| Crystal | Space group | Functional | Remark | Result |
|---|---|---|---|---|
| PaURh2 | F-43m | r²SCAN | - | cell volume 283.2 Å³; number of atoms in the cell 16; volume per atom 17.70 Å³ |
| K2AlO2F | P-3m1 | PET-OMat-S (machine-learned potential) | - | cell volume (Z = 1) 79.49 Å³ |
| TaTi3C4 | Pm-3m | PBEsol | - | cell volume (8 atoms) 81.63 Å³; volume per atom 10.20 Å³ |
| ZrTi3Co4Ni4Zn4 | I222 | SevenNet-0 (machine-learned potential) | doubtful: it relaxed to a cell whose proportions differ from the given one's by over 8% | cell volume 411.0 Å³; number of formula units Z 2; volume per atom 12.84 Å³ |
| Os2O2BrCl3 | C2 | r²SCAN+rVV10 | - | cell volume 303.3 Å³; number of formula units Z 2; volume per atom 18.95 Å³ |
| Ba2CaAs2 | P3m1 | r²SCAN+rVV10 | - | cell volume 179.5 Å³; number of atoms in the cell 5 |
| Pb2HfTiO6 | P4mm | PBE+U | - | cell volume 139.2 Å³; number of formula units Z 1 |
| NbHfV2O8 | C222 | PBEsol | - | cell volume (24 atoms) 290.5 Å³ |
| BaNiO2 | Cmcm | r²SCAN+U | - | cell volume 251.2 Å³; number of atoms in the cell 16 |
| TbGaSn2O7 | P21/c | r²SCAN+rVV10 | - | cell volume 578.2 Å³; number of formula units Z 4 |
| Mg2Pt5P2 | P4/mmm | PBEsol | - | cell volume (9 atoms) 137.1 Å³ |
| YSi2VO8 | I-4m2 | LDA | - | cell volume 246.7 Å³; number of atoms in the cell 24 |